TiCu4As2P2 (P-3m1) by r²SCAN+rVV10 -> total magnetic moment 0.00 μB/formula unit
Li5Ti4F18 (R-3, No. 148) by r²SCAN (remark: the magnetic order is undecided) -> total magnetic moment 3.00 μB/formula unit
MgZnSn2As2P2 (C2, No. 5) by r²SCAN -> net moment 0.00 μB/formula unit
Ba3Ag8 (P-6m2) by r²SCAN+rVV10 -> magnetic moment per formula unit 0.00 μB
ZrV2S5 (P-1) by r²SCAN+rVV10 (remark: the magnetic order is undecided) -> magnetic moment 3.33 μB per formula unit
HgZn3O4 (P21, No. 4) by r²SCAN+rVV10 -> magnetic moment per formula unit 0.00 μB
Mg2MoO4Cl2 (Amm2, No. 38) by GGA-PBE -> magnetic moment per formula unit 0.00 μB
PbF4 (I4/mmm, No. 139) by r²SCAN+rVV10 -> total spin moment per formula unit 0.00 μB
Ni4Be2Zn2Si (I4mm) by r²SCAN (remark: the magnetic order is undecided) -> total magnetic moment per formula unit 0.00 μ_B
Mo3N2 (R-3m, No. 166) by r²SCAN+rVV10 -> total spin moment per formula unit 0.00 μB
MnCo2Pt2 (C2/m, No. 12) by r²SCAN -> total spin moment per formula unit 8.47 μB
RuI3 (Pmmn) by r²SCAN+rVV10 -> magnetic moment per formula unit 0.00 μB